crystal	space group	functional	remark	energy of mixing from LiH and NaH in the Fm-3m structure [meV/atom]
cubic Na3LiH4	Pm-3m, no. 221	PBEsol	doubtful: the cell and its end members may not have kept one structure	42.59